Ba2PtGa7 (P-4m2) was studied in r²SCAN, where its conventional cell volume equals 220.1 Å³ and its number of formula units Z equals 1. Hf3AlN2 (Immm) was studied in GGA-PBEsol, where its unit cell volume (Z = 2) equals 174.6 Å³. Ni4Zn3Al6Si (P63/mmc) was studied in r²SCAN, where its unit cell volume (Z = 2) equals 372.7 Å³. rock-salt CsCl (Fm-3m) was studied in LAK, where its conventional cell volume (8 atoms) equals 337.5 Å³.